First-principles data

C12H17N3O7 [P-1] | r²SCAN+rVV10 | electron density of states mass: 5.7 m_e | effective density of conduction states at 300 K: 3.4e+20 per cm³ | distance to the next conduction band: 0.12 eV | hole mass: 43 m_e | hole density of states mass: 14 m_e | effective density of valence states at 300 K: 1.3e+21 per cm³